Within PBE, Sc5NiSb9 in P4/n is found to have a conventional cell volume of 711.0 Å³ and a number of formula units Z of 2. Within CHGNet 0.3.0 (machine-learned potential), cubic Ga₄CdZnO₈ in F4̄3m is found to have a volume of the unit cell (56 atoms) of 638.3 Å³. Within r2SCAN+rVV10, trigonal Sc₃PoI₇ in P3m1 is found to have a unit cell volume (11 atoms) of 402.5 Å³. monoclinic InB₃NP₃ in Pm was studied in SOGGA, where its unit cell volume equals 103.1 Å³ and its number of atoms in the cell equals 8.